Simulation summary

| Formula | Space group | Functional | Conventional cell volume [Å³] | Number of atoms in the cell |
|---|---|---|---|---|
| bcc iron | Im-3m | DFT (PBEsol) | 21.61 | 2 |